Within r²SCAN, the cobalt palladium antimonide CoPdSb (#129) is found to have a real part of the dielectric function at 633 nm of -4.0 and an imaginary part of the dielectric constant at a wavelength of 633 nm of 22.
Zn3GaAl12 intermetallic (#123) was studied in r²SCAN, where its real part of the dielectric function at 633 nm equals -49 and its imaginary part of the dielectric constant at a wavelength of 633 nm equals 42.